Calculated properties

According to DFT-r2SCAN, hexagonal CeIr₅ (space group #191) has an elastic constant (C11) of 361 GPa, an elastic constant (C12) of 194 GPa, an elastic constant (C13) of 168 GPa, an elastic constant (C33) of 516 GPa and an elastic constant (C44) of 112 GPa. According to DFT-r2SCAN, tetragonal MnRh₅S (space group #123) has a permittivity at 633 nm (ε1) of -4.7 and a permittivity at 633 nm (ε2) of 22. At the r2SCAN+rVV10 level, tetragonal LiBaAlBi₂ (space group #119) shows an electrons per atom (filled shells, Ba 5p) of 6.0, a band centre from the valence band top (filled shells, Ba 5p) of -14.53 eV, an electrons per atom (filled shells, Al 3p) of 2.0, an electrons per atom (filled shells, Bi 6s) of 1.7, a band centre from the valence band top (filled shells, Bi 6s) of -11.02 eV and an electrons per atom (filled shells, Bi 6p) of 4.2. At the r2SCAN+rVV10 shifted to the HSE06 gap level, monoclinic HfZrS₄ (space group #12) shows a refractive index at 589 nm (perpendicular to the bc plane) of 2.77, a refractive index at 589 nm (along b) of 3.39 and a refractive index at 589 nm (along c) of 3.40. At the r2SCAN with HSE06 band edges level, a magnesium-for-yttrium substitution (Mg(Y)) in rhombohedral La₃YO₆ (space group #148) (3a (0, 0, 0)) shows a unpaired electrons (charge +1) of 0.00, a unpaired electrons (charge 0) of 1 and a unpaired electrons (charge -1) of 0.00. At the DFT (LDA) level, tetragonal Ru₂Al₃ (space group #139) (uniaxial strain ε = -1% along [100]) shows a volume of 13.2 Å³ per atom. At the DFT-PBEsol level, rhombohedral Ba₃Sb₂O₈ (space group #166) (with the lattice vectors of Ba₃As₂O₈) shows a lowest optical phonon at the zone centre (negative if imaginary) of -57.07 cm⁻¹, a mean electronic relative permittivity of 4.081, a long-wavelength refractive index (mean over directions) of 2.020 and a birefringence (extraordinary less ordinary index) of 0.065. According to DFT-r2SCAN, orthorhombic Pr₂NpO₆ (space group #58) has a net moment without 4f moments of 1 μB per formula unit and a magnetisation without 4f moments of 0.071 T.